TiNiRuRh (Pmmm) / DFT (r2SCAN) / unscreened plasma energy of free electrons: 5.73 eV / least unscreened plasma energy over polarisations: 5.14 eV / lowest plasmon: 9.55 eV / sunlight absorbed by an opaque piece: 33 % / daylight through a 10 nm film: 9 % / width of hyperbolic range: 0.00 eV
tetragonal CdMgAt$_{4}$ (I$\bar{4}$), 1:1 superlattice / DFT (PBEsol) / mean electron effective mass: 0.18 electron masses
tetragonal Ir$_{2}$AgZn$_{9}$ intermetallic (P4/mmm) / DFT (r2SCAN) / absorption of a small sphere in water (400 to 700 nm): 21 μm²/μm³ / absorption of a small sphere in water (700 to 1350 nm): 2.9 μm²/μm³
orthorhombic ZrNi$_{2}$Pt intermetallic (Cmcm) / DFT (r2SCAN) / elastic constant (C11): 336 GPa / elastic constant (C12): 144 GPa / elastic constant (C13): 139 GPa / elastic constant (C22): 318 GPa / elastic constant (C23): 134 GPa / elastic constant (C33): 352 GPa
orthorhombic Re$_{3}$CoOs intermetallic (Pmma) / DFT (r2SCAN) / energy above competing phases: 31 meV/atom / states at Fermi level: 0.65 per eV per atom
rhombohedral UPuO$_{4}$ (uranium plutonium oxide) (R$\bar{3}$m) / r2SCAN+U / magnetisation: 0.87 T
tetragonal YCo$_{2}$Zn$_{9}$ intermetallic (I4$_{1}$/amd) / DFT (r2SCAN) / mean Bader basin volume (Y): 16.6 Å³ / mean Bader basin volume (Co): 13.8 Å³ / mean Bader basin volume (Zn): 14.7 Å³
trigonal YSc$_{2}$P$_{3}$ (yttrium scandium phosphide) (P$\bar{3}$m1) / DFT (r2SCAN) / absorption of a small sphere in water (400 to 700 nm): 13 μm²/μm³ / absorption of a small sphere in water (700 to 1350 nm): 4.1 μm²/μm³